Calculated properties

formula, space group, functional, bulk modulus [GPa]
YHfN2, #166, r²SCAN, 223
Ir2In2B, Immm, r²SCAN, 164
TaNiP, #62, r²SCAN, 248
CsRbLi2Zn2S4, C2, PBEsol, 36
half-Heusler TiRhSb, #216, r²SCAN, 155
Ag2ZrF6, P21/c, r²SCAN, 18
CrMnB2, Amm2, r²SCAN, 258
La5Ru3Al2, #199, r²SCAN, 72
Gd3Ni2, #12, r²SCAN, 56
Mg2Fe3Al, #166, PET-OMat-S (machine-learned potential), 90
YFe2NiGa4, #166, SevenNet-l3i5 (machine-learned potential), 105
Cs2MgBr2Cl2, #139, r2SCAN+rVV10, 21